Calculated properties

tetragonal In3S4 (I4_1/amd), In-site Fe (4-fold site), 1 in 12 by HSE -> net spin magnetic moment per cell 2.916 μB, maximum local spin moment 2.904 μB
Cs2KIrF6 (Fm-3m), Cd substituting for Ir, 1 in 4 by r²SCAN -> net spin magnetic moment per cell 1 μB
PtN2 (Pa-3), Mn substituting for Pt, 1 in 16 by r²SCAN -> net spin magnetic moment per cell 3 μB, maximum local spin moment 3.049 μB
rhombohedral BaCa2As2O8 (R-3), neutral Ca vacancy, 26-atom cell by optB88-vdW -> net spin magnetic moment per cell 2 μB, maximum local spin moment 0.307 μB